At the r²SCAN level, NiTiSnS3 (P21/m, No. 11) shows a mean Ni Bader volume of 11.1 Å³, a mean Ti Bader volume of 9.0 Å³, a mean Sn Bader volume of 23.6 Å³ and a mean S Bader volume of 23.4 Å³. According to r²SCAN+rVV10, Tl2CeSnTe4 (P2/m, No. 10) has a mean Tl Bader volume of 31.6 Å³, a mean Ce Bader volume of 22.4 Å³, a mean Sn Bader volume of 24.8 Å³ and a mean Te Bader volume of 41.6 Å³. At the r²SCAN+U level, NpVF6 (Fm-3m, No. 225) shows a mean Np Bader volume of 17.4 Å³, a mean V Bader volume of 10.0 Å³ and a mean F Bader volume of 17.0 Å³. At the r²SCAN level, La2CoRu2 (Immm, No. 71) shows a mean La Bader volume of 21.9 Å³, a mean Co Bader volume of 16.3 Å³ and a mean Ru Bader volume of 22.6 Å³. According to r²SCAN, Sc3HfFe8 (R3m, No. 160) has a mean Sc Bader volume of 11.0 Å³, a mean Hf Bader volume of 15.2 Å³ and a mean Fe Bader volume of 15.7 Å³. At the r²SCAN level, Y2CoGe (Amm2, No. 38) shows a mean Y Bader volume of 17.2 Å³, a mean Co Bader volume of 25.4 Å³ and a mean Ge Bader volume of 28.6 Å³. According to r²SCAN+U, UGeCl6 (R-3, No. 148) has a mean U Bader volume of 19.2 Å³, a mean Ge Bader volume of 16.4 Å³ and a mean Cl Bader volume of 31.7 Å³. According to r²SCAN, BaSr2Mg3 (P4/mmm, No. 123) has a mean Ba Bader volume of 36.2 Å³, a mean Sr Bader volume of 26.0 Å³ and a mean Mg Bader volume of 47.7 Å³. According to r²SCAN+rVV10, C3H4N2O2 (C2/c) has a mean C Bader volume of 5.5 Å³, a mean H Bader volume of 3.9 Å³, a mean O Bader volume of 16.9 Å³ and a mean N Bader volume of 13.4 Å³. According to r²SCAN, Ca3Pt8Ag (R3m, No. 160) has a mean Ca Bader volume of 12.5 Å³, a mean Pt Bader volume of 20.4 Å³ and a mean Ag Bader volume of 18.3 Å³. According to r²SCAN+rVV10, Mg7InBi6 (R3, No. 146) has a mean Mg Bader volume of 8.6 Å³, a mean In Bader volume of 24.1 Å³ and a mean Bi Bader volume of 56.0 Å³. According to r²SCAN, CoCuGa2 (P4/mmm, No. 123) has a mean Co Bader volume of 12.2 Å³, a mean Cu Bader volume of 12.5 Å³ and a mean Ga Bader volume of 12.6 Å³.